At the DFT (PBEsol) level, lead cobalt tungstate (No. 12) shows a cell volume (20 atoms) of 247.6 Å³.
According to GFN1-xTB (tight binding), Ge5Si (No. 10) has a cell volume V (12 atoms) of 287.4 Å³.
According to DFT (r2SCAN), Ni5InP (No. 123) has a conventional cell volume of 84.93 Å³ and a number of atoms in the cell of 7.
At the hybrid DFT (HSE06) level, LaYO2(O2) (No. 8) shows a unit cell volume of 168.7 Å³, a number of formula units Z of 2 and a volume per atom of 14.06 Å³.
At the DFT (r2SCAN) level, Rb2CuF6 (No. 139) shows a cell volume V of 300.1 Å³, a number of atoms in the cell of 18 and a volume per atom of 16.67 Å³.
At the DFT (r2SCAN) level, Fe2NiRhAs8 (No. 2) shows a cell volume V (Z = 1) of 193.3 Å³.
According to DFT (r2SCAN), In4Al3N7 (No. 44) has a conventional cell volume of 368.3 Å³ and a number of atoms in the cell of 28.
At the DFT (r2SCAN) level, Zr4Ti2Zn3C3 (No. 15) shows a cell volume (Z = 4) of 749.3 Å³.
According to DFT-LDA, NaCl-type zirconium monosulfide has a unit cell volume (8 atoms) of 134.4 Å³.
At the SOGGA11 level, TaTiCo3Cu (No. 160) shows a cell volume V (hexagonal axes) of 239.2 Å³, a number of atoms in the cell of 18 and a volume per atom of 13.29 Å³.
At the DFT (r2SCAN) level, Y3Au3Ag3In2Ga (No. 44) shows a unit cell volume (Z = 2) of 491.0 Å³.
According to DFT (r2SCAN), Ni2ZrIn (Pmma) has a volume of the conventional unit cell of 129.5 Å³, a number of formula units Z of 2 and a volume per atom of 16.19 Å³.